Formula	Space group	Functional	Result	measured
Y3Au2Ga	P4/mmm, No. 123	GGA-PBEsol	elastic constant C33 119.2 GPa; elastic constant C44 40.81 GPa; Drude plasma energy (mean over directions) 3.897 eV; Drude plasma energy (in the basal plane) 4.116 eV; Drude plasma energy (along c) 3.417 eV; resistivity times mean free path, ρλ (mean over directions) 16.80 10⁻¹⁶ Ω m²	-
Mg3Cu4In	I4/mmm, No. 139	GGA-PBEsol	elastic constant C33 114.6 GPa; elastic constant C44 74.99 GPa; Poisson's ratio (Hill average) 0.264; longitudinal speed of sound in a polycrystal 4.964 km/s; transverse speed of sound in a polycrystal 2.813 km/s; elastic Debye temperature 375.9 K	-
andradite (Ca3Fe2Si3O12)	-	r²SCAN	elastic constant C33 283 GPa; elastic constant C44 82.1 GPa; elastic constant C66 82.1 GPa	C44 = 85 GPa (andradite, garnet, single crystal, 298 K, 96 mol% andradite)
MgCoGe	P4/nmm, No. 129	r²SCAN	elastic constant C33 173.7 GPa; elastic constant C44 44.63 GPa; Poisson's ratio (Hill average) 0.264; longitudinal speed of sound in a polycrystal 5.651 km/s; transverse speed of sound in a polycrystal 3.202 km/s; elastic Debye temperature 428.4 K	-